Compound  Space group  Case  Method  Result
MgZn2Rh3O8  R-3m  -  r²SCAN  volume 10.8 Å³/atom
K2LiInAs2  Cmce  K vacancy, site 8e at 0.25 0.18 0.25  r²SCAN+rVV10 with HSE06 band edges  transition level above valence band (0/-1) 0.07 eV; transition level below conduction band (0/-1) 1.35 eV
ordered PtSe0.5S1.5  C2/m  T/K = 300  r²SCAN+rVV10  lattice thermal conductivity within one 100 nm grain (a) 12 W/(m K); lattice thermal conductivity within one 100 nm grain (b) 35 W/(m K); lattice thermal conductivity within one 100 nm grain (c) 26 W/(m K)
Ti6O  P-31m  +2% (11-20) biaxial strain  r²SCAN  lowest optical phonon at the zone centre (negative if imaginary) 146.9 cm⁻¹
ZrVAt6  P-31m  -  r²SCAN+rVV10  electron mass (in the ab plane) 3.1 m_e; electron mass (along c) 0.78 m_e
2H-NbSe2  P63/mmc  W substituting for Nb, 1 in 8  v2-sregTM  density of states within about 0.4 eV of the Fermi level 0.645 states/eV per atom
KNaTlPO4  I-4  -  r²SCAN  theoretical band gap 4.12 eV
Mg4Ag2In3  P-1  -  r²SCAN  permittivity at 633 nm (ε1) -23; permittivity at 633 nm (ε2) 24
beta-Ga2O3  C2/m  In on Ga's site next to interstitial O  r²SCAN  transition level above valence band (+1/0) 0.60 eV; transition level above valence band (0/-2) 2.15 eV
NbPd3 on β-Ga2O3(010)  -  -  r²SCAN  interface energy 1.52 J/m²
double perovskite MgLa2GeO6  -  -1% (0001) biaxial strain  GGA-PBEsol  volume 11.5 Å³/atom
PdCuIn4  P4/mmm  -  r²SCAN  volume 21.3 Å³/atom